Simulation summary

1. cotunnite hafnium oxide: r2SCAN cell volume 118.9 Å³, number of atoms in the cell 12, volume per atom 9.910 Å³